- V₆Au (R3̄): DFT (r2SCAN) nearest neighbours (V–V) 2.48 Å, nearest neighbours (Au–Au) 2.66 Å
- La3PdSn3Ge2 (P-62m): DFT (r2SCAN) nearest neighbours (Pd–Sn) 2.90 Å, nearest neighbours (Sn–Ge) 3.00 Å, nearest neighbours (La–Pd) 3.10 Å